- L12 TiPd3: r2SCAN volume of the conventional unit cell 59.00 Å³, number of atoms in the cell 4